{"formula": "MnSrAs2", "sg": "P4/nmm, #129", "xc": "r2SCAN", "formation energy [eV/atom]": -0.90}